First-principles data

| compound | space group | theory | result |
|---|---|---|---|
| Pd-In-Sn compound Pd<sub>5</sub>In<sub>2</sub>Sn | I4/mmm | DFT (r2SCAN) | unscreened free-carrier plasma energy ħω_p 6.32 eV; smallest eigenvalue of the unscreened plasma frequency tensor 5.86 eV; lowest plasmon energy 11.70 eV; LSPR quality factor −ε′/ε″ (λ = 633 nm) 0.70; solar absorptance at zero transmittance 33 %; visible light transmittance of a 10 nm film 44 % |
| zirconium nitride (Zr<sub>6</sub>N) | P-31m | DFT (r2SCAN) | unscreened free-carrier plasma energy ħω_p 2.49 eV; smallest eigenvalue of the unscreened plasma frequency tensor 2.36 eV; lowest plasmon energy 16.14 eV; LSPR quality factor −ε′/ε″ (λ = 633 nm) 0.02; solar absorptance at zero transmittance 41 %; visible light transmittance of a 10 nm film 19 % |
| titanium chromium boride (TiCr<sub>2</sub>B<sub>2</sub>) | I4/mmm | DFT (r2SCAN) | unscreened free-carrier plasma energy ħω_p 4.82 eV; smallest eigenvalue of the unscreened plasma frequency tensor 4.47 eV; lowest plasmon energy 21.89 eV; solar absorptance at zero transmittance 39 %; visible light transmittance of a 10 nm film 15 %; width of the hyperbolic frequency range 0.00 eV |
| La<sub>2</sub>Ir<sub>2</sub>Ge<sub>2</sub>C | C2/m | DFT (r2SCAN) | unscreened free-carrier plasma energy ħω_p 3.07 eV; smallest eigenvalue of the unscreened plasma frequency tensor 2.36 eV; lowest plasmon energy 14.95 eV; solar absorptance at zero transmittance 52 %; visible light transmittance of a 10 nm film 28 %; width of the hyperbolic frequency range 0.00 eV |
| magnesium gallium nitride (Mg<sub>6</sub>Ga<sub>5</sub>N) | R-3c | DFT (r2SCAN) | unscreened free-carrier plasma energy ħω_p 3.06 eV; smallest eigenvalue of the unscreened plasma frequency tensor 2.82 eV; lowest plasmon energy 13.11 eV; solar absorptance at zero transmittance 42 %; visible light transmittance of a 10 nm film 15 %; width of the hyperbolic frequency range 0.00 eV |
| Ba-La-Ag compound BaLaAg<sub>10</sub> | Pmmm | DFT (r2SCAN) | unscreened free-carrier plasma energy ħω_p 4.26 eV; smallest eigenvalue of the unscreened plasma frequency tensor 3.08 eV; lowest plasmon energy 3.26 eV; energy width of the transparent range above the plasmon 0.00 eV; LSPR quality factor −ε′/ε″ (λ = 633 nm) 1.0; solar absorptance at zero transmittance 29 % |
| Y-Cu compound Y<sub>3</sub>Cu | Immm | DFT (r2SCAN) | unscreened free-carrier plasma energy ħω_p 3.10 eV; smallest eigenvalue of the unscreened plasma frequency tensor 2.49 eV; lowest plasmon energy 11.93 eV; LSPR quality factor −ε′/ε″ (λ = 633 nm) 0.06; solar absorptance at zero transmittance 44 %; visible light transmittance of a 10 nm film 31 % |
| Ba<sub>2</sub>Cu<sub>2</sub>SbP | P-6m2 | r2SCAN+rVV10 | unscreened free-carrier plasma energy ħω_p 1.65 eV; smallest eigenvalue of the unscreened plasma frequency tensor 0.91 eV; lowest plasmon energy 0.62 eV; energy width of the transparent range above the plasmon 0.39 eV; solar absorptance at zero transmittance 64 %; visible light transmittance of a 10 nm film 35 % |
| Ti<sub>8</sub>Al<sub>4</sub>CO<sub>3</sub> | P-3m1 | DFT (r2SCAN) | unscreened free-carrier plasma energy ħω_p 2.48 eV; smallest eigenvalue of the unscreened plasma frequency tensor 1.21 eV; lowest plasmon energy 15.92 eV; solar absorptance at zero transmittance 46 %; visible light transmittance of a 10 nm film 23 %; width of the hyperbolic frequency range 0.00 eV |
| lanthanum yttrium molybdenum carbide (LaYMo<sub>2</sub>C<sub>3</sub>) | Cm | DFT (r2SCAN) | unscreened free-carrier plasma energy ħω_p 2.44 eV; smallest eigenvalue of the unscreened plasma frequency tensor 2.16 eV; lowest plasmon energy 14.71 eV; solar absorptance at zero transmittance 54 %; visible light transmittance of a 10 nm film 32 %; width of the hyperbolic frequency range 0.00 eV |
| molybdenum iron boride (Mo<sub>2</sub>FeB<sub>2</sub>) | Immm | DFT (r2SCAN) | unscreened free-carrier plasma energy ħω_p 3.34 eV; LSPR quality factor −ε′/ε″ (λ = 633 nm) 0.03; solar absorptance at zero transmittance 40 %; visible light transmittance of a 10 nm film 19 %; avg. Im ε<sub>inter</sub> for λ from 800 to 2500 nm 48 |
| La-Ni-Ru-Sn compound La<sub>2</sub>Ni<sub>3</sub>RuSn<sub>4</sub> | P-4m2 | DFT (r2SCAN) | unscreened free-carrier plasma energy ħω_p 3.46 eV; smallest eigenvalue of the unscreened plasma frequency tensor 2.27 eV; lowest plasmon energy 13.89 eV; LSPR quality factor −ε′/ε″ (λ = 633 nm) 0.17; solar absorptance at zero transmittance 45 %; visible light transmittance of a 10 nm film 34 % |